Computed values

| compound | symmetry | case | functional | remark | result |
|---|---|---|---|---|---|
| Ag2HgGeTe2Se2 | C2 | - | r2SCAN + SOC | The undoped crystal's own electrons and holes change the coefficient by 10 μV/K or more up to 10¹⁸ per cm³ at 300 K, up to 10¹⁹ at 600 K and up to 10²⁰ at 900 K, and the second set's often at heavier doping and lower temperature too. Those values, of which some even have their sign reversed, hang on the gap, and on giving electrons and holes the same relaxation time. r2SCAN usually makes a gap too narrow. HSE06 gives these bands a gap of 0.46 eV | undoped conductivity over relaxation time (best conducting, 300 K) 0.070 ×10¹⁸ per Ω m s; undoped conductivity over relaxation time (best conducting, 600 K) 0.63 ×10¹⁸ per Ω m s; undoped conductivity over relaxation time (best conducting, 900 K) 1.8 ×10¹⁸ per Ω m s; undoped conductivity over relaxation time (second, 300 K) 0.046 ×10¹⁸ per Ω m s; undoped conductivity over relaxation time (second, 600 K) 0.53 ×10¹⁸ per Ω m s; undoped conductivity over relaxation time (second, 900 K) 1.8 ×10¹⁸ per Ω m s |
| As5Te7I | Cm | - | HSE06 | - | calculated band gap 0.60 eV |
| Pt4Au3 | R3 | - | LDA | - | density of states within about 0.2 eV of the Fermi level 0.923 states/eV per atom |
| C16H20Cl2CuN4O10 | P-1 | - | r2SCAN+rVV10 | - | other spins edge below the valence band top 0.60 eV; other spins edge above the conduction band bottom 1.69 eV |
| KZn(HSO4)(SO4)·2H2O | P1 | - | r²SCAN | - | electron density of states mass 0.53 m_e; effective density of conduction states at 300 K 9.7e+18 per cm³; distance to the next conduction band 2.36 eV; hole mass 14 m_e; hole density of states mass 12 m_e; effective density of valence states at 300 K 1.1e+21 per cm³ |
| PdTe5 | P2/m | - | r2SCAN+rVV10 | - | bulk modulus 42 GPa |
| TaBrCl4 | P-1 | - | r2SCAN+rVV10 | - | field gradient Vzz (Ta) -26.0 ×10²¹ V/m²; field gradient's asymmetry (Ta) 0.54; quadrupole coupling size (Ta) 1991 MHz; highest NQR line (Ta) 414 MHz; field gradient Vzz (Br) -29.1 ×10²¹ V/m²; field gradient's asymmetry (Br) 0.24 |
| CuMg2GaSe4 | I-42m | magnesium vacancy, in the growth that favours it most | r2SCAN with HSE06 band edges | further charges may be stable | formation energy with Fermi level at valence band top (charge +2) 1.97 eV; formation energy with Fermi level at valence band top (charge -1) 2.01 eV; formation energy with Fermi level at valence band top (charge -2) 3.28 eV |
| ScInSnAl | Pmmm | - | PET-MAD-S 1.6 (machine-learned potential) | - | lowest optical phonon at the zone centre (negative if imaginary) 93.26 cm⁻¹ |
| K3PrNd2S6 | C2/m | - | r2SCAN+rVV10 | - | hole mass (along a) 0.71 m_e; hole mass (along b) 0.71 m_e; hole mass (normal to the ab plane) 3.3 m_e |
| Y3IrAg | Fmmm | - | r²SCAN | - | resistivity times mean free path along worst axis 31.5 ×10⁻¹⁶ Ω m² |
| Ca4PtAg2 | R-3m | - | r²SCAN | - | colour CIELAB (L*) 79; colour CIELAB (a*) 1; colour CIELAB (b*) 10; colour CIELAB (C*) 10 |
| YRhAl3 | Pnma | - | r²SCAN | - | states at the Fermi level per eV per atom of its element (Y 4d) 0.74; states at the Fermi level per eV per atom of its element (Rh 4d) 0.36; states at the Fermi level per eV per atom of its element (Al 3p) 0.27 |
| Al0.5625Ga0.4375As/In0.1875Al0.625Ga0.1875P on GaAs(110) | - | - | HSE06 + SOC | - | electron barrier from the first layer into the second -0.249 eV; hole barrier from the first layer into the second 0.428 eV; calculated first layer's gap 1.943 eV; calculated second layer's gap 2.122 eV |
| MgB2GeN4 | I-42m | - | evGW0@r2SCAN | - | calculated band gap 4.69 eV |
| Mg8RuGa2 | C2/m | 99Ru nuclear gamma resonance (NGR) spectrum | r²SCAN | - | isomer shift against Ru metal (Ru) -0.41 mm/s; quadrupole coupling (Ru) -0.26 mm/s; field gradient Vzz (Ru) -3.37 ×10²¹ V/m²; field gradient's asymmetry (Ru) 0.77 |